BaMo2(P2O7)2 (space group C2/c) by HSE06 -> calculated bandgap energy 3.88 eV
Co10CuPd (space group P-6m2) by TM -> calculated bandgap energy 0.00 eV
MgCd7Be8O16 (space group I-4) by r2SCANh -> calculated bandgap energy 2.94 eV
Rb2ZrClI3Br2 (space group Cm), +1% uniaxial deformation along [001] by PBEsol -> calculated bandgap energy 1.84 eV
cesium hexafluoroosmate(V) (CsOsF6) (space group R-3), +3% uniaxial deformation along [1-100] by vdW-DF-cx -> calculated bandgap energy 1.22 eV
PbGe2F6 (010) surface (space group C2/m), 13.9 Å slab by HISS+SOC -> calculated bandgap energy 4.61 eV
Al2SbBi (110) surface (space group I-42d), 4.4 Å slab by vdW-DF2 (remark: doubtful: the result may owe much to the strain of another method's geometry) -> calculated bandgap energy 1.44 eV
Pd9Au2Bi4 (space group P-3m1) by r2SCAN -> calculated bandgap energy 0.00 eV
HfPdAgAl (110) surface (space group F-43m), 6.8 Å slab by PBEsol -> calculated bandgap energy 0.00 eV
PdNb2S4Te2 (space group C2/m) by HSE06+D3(BJ) -> calculated bandgap energy 0.00 eV
Mn3Pt2 (space group P4/mmm), same cell size and shape as Mn3Ni2 by r2SCAN (remark: doubtful: it relaxed to a cell whose proportions differ from the given one's by over 8%) -> calculated bandgap energy 0.00 eV
Ba6BiP3 (space group Pmn2_1) by r2SCAN+rVV10 -> calculated bandgap energy 1.04 eV
ZrCoZn (space group Cmcm), -1.6% uniaxial deformation along [001] by HISS -> calculated bandgap energy 0.00 eV
cobalt trifluoride (CoF3) (space group P4/mbm) by HSE06 -> calculated bandgap energy 4.18 eV
Na2TaNbTe4 (space group P-6m2) by HSE06 -> calculated bandgap energy 0.75 eV
Bi2SSe2 (space group R-3m) by DD-RSH-CAM -> calculated bandgap energy 0.76 eV
MgMnGe2O6 (space group C2/c) by r2SCAN+U -> calculated bandgap energy 2.07 eV
HfPdCuIn (space group F-43m) by HSE06 -> calculated bandgap energy 0.00 eV
BeCu2Br4 (space group I-42m) by DSH -> calculated bandgap energy 5.40 eV
Fr2Na2IrO4 (space group C2/m) by r2SCAN -> calculated bandgap energy 0.82 eV
TaPdS2 (space group P-6m2), same cell size and shape as VPdS2 by r2SCAN -> calculated bandgap energy 0.00 eV
Sc4BiTeSeS (space group P2/m) by BEEF-vdW -> calculated bandgap energy 0.00 eV
C10H2Br2O2S2 (space group C2/c) by optB88-vdW -> calculated bandgap energy 0.82 eV
BaCaAu2Zn2 (space group P-3m1) by r2SCAN -> calculated bandgap energy 0.00 eV